Computed values

We ran r2SCAN on Eu(ClO4)3 (P63/m) and found that its effective density of valence states at 300 K is 9.9e+20 per cm³, its distance to the next valence band of its spin is 0.00 eV and its distance to the valence top of the other spin is 0.06 eV.
When monoclinic Eu(OH)2Cl (P21/m, #11) is calculated with r2SCAN, the effective density of valence states at 300 K is 1.5e+20 per cm³, the distance to the next valence band of its spin is 0.08 eV and the distance to the valence top of the other spin is 0.18 eV.